1. V₁₂Ga₂SiGe in Fm-3, cubic: DFT (r2SCAN) formation enthalpy -0.33 eV/atom
2. Sc₄PtAg₃ in P4/mmm, tetragonal: DFT (r2SCAN) formation enthalpy -0.56 eV/atom
3. HfTi2GeC4 in P3m1: RPA@r2SCAN formation enthalpy -0.07 eV/atom
4. TlAsSe₂ in P2₁/c, monoclinic: B3LYP (remark: it relaxed far from the starting structure) formation enthalpy -0.30 eV/atom
5. Y₂AlSb in Amm2, orthorhombic: r2SCAN+rVV10 formation enthalpy -0.86 eV/atom
6. Y₂Pt₃P in Fmmm, orthorhombic: DFT (r2SCAN) formation enthalpy -1.30 eV/atom
7. alpha-Ta₅Si₃: r2SCAN0 formation enthalpy -0.81 eV/atom [expt.: formation enthalpy -76 kcal/mol (298 K)]
8. KV3Si2O9 in P63/mmc: r2SCAN+U formation enthalpy -2.75 eV/atom